{"formula": "YMgPtCu", "sg": "F-43m, no. 216", "xc": "r²SCAN", "wavelength (dip in reflectance) [nm]": 420, "reflectance (dip in reflectance) [%]": 26}
{"formula": "CoCrO4", "sg": "I41md", "xc": "r²SCAN+U", "wavelength (dip in reflectance) [nm]": 600, "reflectance (dip in reflectance) [%]": 16}
{"formula": "Ni2AgZn3", "sg": "P4/mmm", "xc": "r²SCAN", "wavelength (dip in reflectance) [nm]": 460, "reflectance (dip in reflectance) [%]": 39}
{"formula": "Ca2Cu3Ga", "sg": "P63/mmc", "xc": "r²SCAN", "wavelength (dip in reflectance) [nm]": 650, "reflectance (dip in reflectance) [%]": 54}
{"formula": "CaHfSb2", "sg": "R-3m", "xc": "r²SCAN+rVV10", "wavelength (dip in reflectance) [nm]": 520, "reflectance (dip in reflectance) [%]": 31}
{"formula": "Sr2PdBi2", "sg": "C2/m, no. 12", "xc": "r²SCAN+rVV10", "wavelength (dip in reflectance) [nm]": 660, "reflectance (dip in reflectance) [%]": 35}
{"formula": "Ca2Pd7ZnP3", "sg": "I-4m2", "xc": "r²SCAN", "wavelength (dip in reflectance) [nm]": 620, "reflectance (dip in reflectance) [%]": 47}
{"formula": "Ca6Zn5Al", "sg": "Cmmm, no. 65", "xc": "r²SCAN", "wavelength (dip in reflectance) [nm]": 650, "reflectance (dip in reflectance) [%]": 45}
{"formula": "MgCr2Ir3", "sg": "P4/mmm, no. 123", "xc": "r²SCAN", "wavelength (dip in reflectance) [nm]": 460, "reflectance (dip in reflectance) [%]": 58}
{"formula": "Sc2MgPd4Zn", "sg": "R-3m, no. 166", "xc": "r²SCAN", "wavelength (dip in reflectance) [nm]": 390, "reflectance (dip in reflectance) [%]": 35}
{"formula": "Ti4NiRh", "sg": "P4/mmm, no. 123", "xc": "r²SCAN", "wavelength (dip in reflectance) [nm]": 420, "reflectance (dip in reflectance) [%]": 48}
{"formula": "Y2Mg3Ni2", "sg": "Cmmm, no. 65", "xc": "r²SCAN", "wavelength (dip in reflectance) [nm]": 400, "reflectance (dip in reflectance) [%]": 57}
{"formula": "Zr4CoPd", "sg": "P4/mcc, no. 124", "xc": "r²SCAN", "wavelength (dip in reflectance) [nm]": 470, "reflectance (dip in reflectance) [%]": 52}
{"formula": "HfIrPt2", "sg": "P4/mmm, no. 123", "xc": "r²SCAN", "wavelength (dip in reflectance) [nm]": 550, "reflectance (dip in reflectance) [%]": 47}
{"formula": "CaNi2Si", "sg": "R-3m, no. 166", "xc": "r²SCAN", "wavelength (dip in reflectance) [nm]": 520, "reflectance (dip in reflectance) [%]": 40}
{"formula": "CaMg2Au2Ga2", "sg": "R-3m, no. 166", "xc": "r²SCAN", "wavelength (dip in reflectance) [nm]": 510, "reflectance (dip in reflectance) [%]": 40}